First-principles data

compound	space group	method	remark	result
beta-gallium monosulfide	-	r2SCAN	-	volume of the unit cell 181.3 Å³; number of atoms in the cell 8
cubic antiperovskite Ca3GeO	-	SevenNet-0+D3(BJ) (machine-learned potential)	-	volume of the unit cell 102.5 Å³; number of formula units Z 1
FeCoPt	P63/mmc	r2SCAN	-	volume of the unit cell (6 atoms) 77.16 Å³; volume per atom 12.86 Å³
VIn2AsO8	I-4, tetragonal	r2SCAN	-	volume of the unit cell (24 atoms) 262.9 Å³
rock-salt scandium monoselenide	Fm-3m, cubic	r2SCAN	-	volume of the unit cell 163.6 Å³; number of formula units Z 4
zinc-blende CdS	F-43m	SCAN	-	volume of the unit cell 201.4 Å³; number of atoms in the cell 8
monoclinic tungstic oxide	P2_1/c, monoclinic	PBEsol	-	volume of the unit cell (32 atoms) 437.9 Å³
Sc4Hg2N3	P-3m1, trigonal	r2SCAN	-	volume of the unit cell (9 atoms) 133.5 Å³; volume per atom 14.83 Å³
LuAuCs2I6	P4/mmm, tetragonal	PET-OMat-S (machine-learned potential)	-	volume of the unit cell 468.9 Å³; number of atoms in the cell 10
CoCrV2	P4/mmm, tetragonal	r2SCAN+rVV10	doubtful	volume of the unit cell 47.90 Å³; number of formula units Z 1; volume per atom 11.98 Å³
AlInSe3	R-3c, rhombohedral	PET-OMat-S+D3(BJ) (machine-learned potential)	-	volume of the unit cell (hexagonal axes, 30 atoms) 677.3 Å³; volume per atom 22.58 Å³
LaSbAs	P-6m2, hexagonal	PBEsol	-	volume of the unit cell 79.66 Å³; number of formula units Z 1; volume per atom 26.55 Å³